[DFT-r2SCAN] K2Pu3O8(SeO3)2 in P-1: electron mass (at 8° from the normal to the bc plane) = 36 m_e